Calculated properties

| formula | space group | functional | result |
|---|---|---|---|
| Rh₂GaSn | P4/mmm, tetragonal | r²SCAN | unscreened plasma energy of free electrons 4.71 eV; least unscreened plasma energy over polarisations 3.96 eV; lowest plasmon 17.60 eV; sunlight absorbed by an opaque piece 42 %; daylight through a 10 nm film 24 %; width of hyperbolic range 0.00 eV |
| Zr8Pd3Au | P4/mmm | r²SCAN | unscreened plasma energy of free electrons 3.84 eV; least unscreened plasma energy over polarisations 2.97 eV; lowest plasmon 12.74 eV; plasmonic quality −ε1/ε2 at 633 nm 0.22; sunlight absorbed by an opaque piece 39 %; daylight through a 10 nm film 18 % |